Compound & Symmetry & Functional & Result \\
\hline
TaVAl2 & P4/mmm & r2SCAN & magnitude of m_s(V) with SOC 0.97 μ_B \\
YbPuSi2O7 & C2 & r2SCAN & magnitude of m_s(Yb) with SOC 0.54 μ_B; magnitude of m_s(Pu) with SOC 3.94 μ_B \\
FePd2Pt2 & I4/mmm & r2SCAN & magnitude of m_s(Fe) with SOC 3.33 μ_B; magnitude of m_s(Pt) with SOC 0.32 μ_B \\
LaCe3Ac2N6 & C2/m & r2SCAN & magnitude of m_s(Ce) with SOC 0.45 μ_B \\
Yb2Cu(SO4)2(TeO3)2 & P-1 & r2SCAN & magnitude of m_s(Yb) with SOC 0.85 μ_B; magnitude of m_s(Cu) with SOC 0.71 μ_B; net spin magnetisation including spin-orbit coupling 2.83 μB per formula unit \\
NaPdNp2Se4 & Cmcm & r2SCAN & magnitude of m_s(Pd) with SOC 0.17 μ_B; magnitude of m_s(Np) with SOC 3.38 μ_B; net spin magnetisation including spin-orbit coupling 6.86 μB per formula unit \\
Ti2FeCoPt2Al2 & P-4m2 & r2SCAN & magnitude of m_s(Ti) with SOC 0.22 μ_B; magnitude of m_s(Fe) with SOC 2.05 μ_B; magnitude of m_s(Co) with SOC 1.67 μ_B; net spin magnetisation including spin-orbit coupling 0.24 μB per formula unit \\
UHSe2 & R3m & r2SCAN+rVV10 & magnitude of m_s(U) with SOC 0.89 μ_B \\
BiMgNi2O6 & R3 & r2SCAN+U & magnitude of m_s(Ni) with SOC 1.45 μ_B; net spin magnetisation including spin-orbit coupling 3.00 μB per formula unit \\
Zn2TiWO6 & R3 & r2SCAN+U & magnitude of m_s(W) with SOC 0.89 μ_B \\
SrCu2(TeO3)2Cl2 & P2_1 & r2SCAN & magnitude of m_s(Cu) with SOC 0.64 μ_B \\
PtAlCrO6 & P4_2nm & r2SCAN & magnitude of m_s(Pt) with SOC 0.17 μ_B; magnitude of m_s(Cr) with SOC 1.53 μ_B; net spin magnetisation including spin-orbit coupling 1.03 μB per formula unit \\
MnGa2I4Br4 & C2/m & r2SCAN+U+rVV10 & magnitude of m_s(Mn) with SOC 4.55 μ_B \\
Cs3NpCl6 & C2/m & r2SCAN+U & magnitude of m_s(Np) with SOC 3.57 μ_B; net spin magnetisation including spin-orbit coupling 3.88 μB per formula unit \\
Eu2GdOsO6 & R-3 & r2SCAN & magnitude of m_s(Eu) with SOC 6.45 μ_B; magnitude of m_s(Gd) with SOC 6.80 μ_B; magnitude of m_s(Os) with SOC 1.10 μ_B; net spin magnetisation including spin-orbit coupling 18.01 μB per formula unit \\
UNp3N4 & I4/mmm & r2SCAN & magnitude of m_s(U) with SOC 0.79 μ_B; magnitude of m_s(Np) with SOC 2.58 μ_B \\
KCuOsBr6 & P312 & r2SCAN+rVV10 & magnitude of m_s(Cu) with SOC 0.31 μ_B; magnitude of m_s(Os) with SOC 0.85 μ_B; net spin magnetisation including spin-orbit coupling 1.85 μB per formula unit \\
FrGdGeS4 & P2_12_12_1 & r2SCAN+rVV10 & magnitude of m_s(Gd) with SOC 6.95 μ_B \\
Cs3PaNp2Te6 & C2/m & r2SCAN+rVV10 & magnitude of m_s(Pa) with SOC 1.30 μ_B; magnitude of m_s(Np) with SOC 3.77 μ_B; net spin magnetisation including spin-orbit coupling 9.68 μB per formula unit \\
Cs2Rb3OsO6 & C2/m & r2SCAN & magnitude of m_s(Os) with SOC 0.38 μ_B; net spin magnetisation including spin-orbit coupling 0.93 μB per formula unit \\
Ba2YAmO6 & Fm-3m & r2SCAN & magnitude of m_s(Am) with SOC 3.73 μ_B \\
MgHfCoIr & F-43m & r2SCAN & magnitude of m_s(Co) with SOC 1.24 μ_B \\
KCmS2 & R-3m & r2SCAN+rVV10 & size of the spin moment μ_S per curium atom with spin-orbit interaction included 6.53 μ_B \\
Li2PaNpO6 & R-3 & r2SCAN & magnitude of m_s(Np) with SOC 1.64 μ_B; net spin magnetisation including spin-orbit coupling 1.80 μB per formula unit \\
CmSi3N5 & P2_12_12_1 & r2SCAN & size of the spin moment μ_S per curium atom with spin-orbit interaction included 6.25 μ_B \\
VFeIrZn & F-43m & r2SCAN & magnitude of m_s(Fe) with SOC 2.64 μ_B; magnitude of m_s(Ir) with SOC 0.18 μ_B \\
YPuI4 & P2/m & r2SCAN+rVV10 & magnitude of m_s(Y) with SOC 0.27 μ_B; magnitude of m_s(Pu) with SOC 5.30 μ_B; net spin magnetisation including spin-orbit coupling 6.60 μB per formula unit \\
Co2Ir & C2/m & r2SCAN & magnitude of m_s(Co) with SOC 2.06 μ_B; magnitude of m_s(Ir) with SOC 0.57 μ_B; net spin magnetisation including spin-orbit coupling 4.45 μB per formula unit \\
FeIrCuGa & F-43m & r2SCAN & magnitude of m_s(Fe) with SOC 3.07 μ_B; magnitude of m_s(Ir) with SOC 0.27 μ_B; net spin magnetisation including spin-orbit coupling 3.19 μB per formula unit \\
CsPtUTe3 & Cmcm & r2SCAN+rVV10 & magnitude of m_s(U) with SOC 1.90 μ_B \\
CeGaTe2 & P21/m & r2SCAN+rVV10 & magnitude of m_s(Ce) with SOC 1.00 μ_B \\
EuSnSi3O9 & P-6c2 & r2SCAN & magnitude of m_s(Eu) with SOC 6.79 μ_B; net spin magnetisation including spin-orbit coupling 6.97 μB per formula unit \\